DFT results

[r²SCAN+rVV10] ErOBr (P4/nmm, tetragonal), temperature: 300: maximum over directions of the lattice thermal conductivity (LTC) at room temperature using r²SCAN with a dispersion correction = 9.6 W/m-K, mean κ_lat at room temperature with no phonon–isotope scattering (r2SCAN phonon BTE) = 6.78 W/m-K, four-phonon scattering rate of heat-carrying phonons normalized to their total rate at room temperature (Boltzmann equation, r2SCAN functional) = 13 %, phonon MFP at 50% of cumulative κ_L at room temperature from the Boltzmann transport equation with r2SCAN = 15.0 nm